Calculations on UNiRuPt [#47] with DFT-r2SCAN yield a wavelength of the reflectance dip of 700 nm and a dip reflectance of 52 %.